scandium tantalate (ScTaO4) in Cmmm, No. 65
functional: r²SCAN
cell volume: 142.4 Å³
number of atoms in the cell: 12
volume per atom: 11.87 Å³

ZnAlAsS in R3m, No. 160
functional: r²SCAN
cell volume (hexagonal axes): 255.3 Å³
number of atoms in the cell: 12

BaCaAg4 in P6/mmm, No. 191
functional: r²SCAN
cell volume (6 atoms): 158.6 Å³

h-zirconium ruthenium phosphide in P-62m, No. 189
functional: HSE06
cell volume (9 atoms): 134.8 Å³
volume per atom: 14.98 Å³

Ca2Pd in P-62m, No. 189
functional: r²SCAN
cell volume: 242.0 Å³
number of formula units Z: 3

Nb6ZnBi2 in P-62m, No. 189
functional: r2SCAN+SOC
cell volume: 175.9 Å³
number of formula units Z: 1
volume per atom: 19.55 Å³

TiCo5 in F-43m, No. 216
functional: PET-OMat-S (machine-learned potential)
cell volume (24 atoms): 286.9 Å³

C2H10K4N2OPbSe4 in P-1, No. 2
functional: r2SCAN+rVV10
cell volume: 802.6 Å³
number of atoms in the cell: 48

Ba2CdO3 in P-3m1
functional: optB88-vdW
cell volume: 110.8 Å³
number of formula units Z: 1
volume per atom: 18.47 Å³

Ba2ClF3 in Pn-3m, No. 224
functional: PET-OMAD-S (machine-learned potential)
cell volume (12 atoms): 280.3 Å³

As3InS6 in Cmc21, No. 36
functional: PET-MAD-S 1.6 (machine-learned potential)
cell volume (40 atoms): 1030 Å³

Tl3CuO2 in Pnnm, No. 58
functional: r2SCAN+rVV10
cell volume (12 atoms): 256.9 Å³

gadolinium borate (GdBO3) in R-3c, No. 167
functional: r²SCAN
cell volume (hexagonal axes, Z = 6): 372.6 Å³

WPd4 in I4/m
functional: EAM (force field)
cell volume: 155.5 Å³
number of atoms in the cell: 10

LaPdSn2 in Cmcm, No. 63
functional: r²SCAN
cell volume (16 atoms): 406.2 Å³

SrGa3Al4 in P4/mmm, No. 123
functional: PET-OMat-S (machine-learned potential)
cell volume: 166.4 Å³
number of formula units Z: 1

KSbSeS in Cc, No. 9
functional: r2SCAN+rVV10
cell volume (Z = 4): 498.9 Å³

Zr5Mn4Pd in P4/mmm, No. 123
functional: r²SCAN
cell volume (10 atoms): 188.8 Å³

Hf2NbCN2 in I4/mmm, No. 139
functional: PET-OMAD-S (machine-learned potential)
cell volume: 135.8 Å³
number of formula units Z: 2

Ti2CS MAX phase
functional: vdW-DF-cx
cell volume: 98.45 Å³
number of atoms in the cell: 8

Zr3VO in Pm-3m
functional: HSE06
cell volume (5 atoms): 85.99 Å³

BaSrO2 in P63/mmc, No. 194
functional: r²SCAN
cell volume: 150.3 Å³
number of formula units Z: 2
volume per atom: 18.79 Å³

Pb3Si3Ge2 in Pmm2, No. 25
functional: r²SCAN
cell volume (Z = 1): 222.3 Å³

theta-Fe4Al13
functional: RPBE
cell volume (Z = 6): 1497 Å³

Zr2Ir in I4/mcm
functional: optB88-vdW
cell volume: 243.2 Å³
number of formula units Z: 4
volume per atom: 20.27 Å³

Ca4ZnCd in P4/nmm, No. 129
functional: PBEsol
cell volume (12 atoms): 361.1 Å³
volume per atom: 30.09 Å³

K2TlAs5S9 in P1, No. 1
functional: r2SCAN+rVV10
cell volume (Z = 1): 453.7 Å³
volume per atom: 26.69 Å³

rock-salt indium(III) antimonide
functional: revTPSS
cell volume: 219.8 Å³
number of atoms in the cell: 8

Ba9Ta2(N3)N9 in P-1, No. 2
functional: r²SCAN
cell volume (46 atoms): 968.3 Å³

ZnInAsTe in Pmn21, No. 31
functional: r2SCAN+rVV10
cell volume (Z = 2): 225.0 Å³

InTiF4 in P-43m, No. 215
functional: CHGNet 0.3.0 (machine-learned potential)
cell volume (Z = 1): 156.9 Å³

Fe2Pt6CuAg in Cm, No. 8
functional: r²SCAN
cell volume (Z = 2): 294.2 Å³